Zr3ScFe2Pd2 (I4mm, no. 107) | vdW-DF-cx (remark: doubtful: it includes the strain energy of another functional's geometry) | energy of mixing ΔE_mix (reference states: Zr2FePd and Sc2FePd, both in space group P4/mmm) -2.329 meV atom⁻¹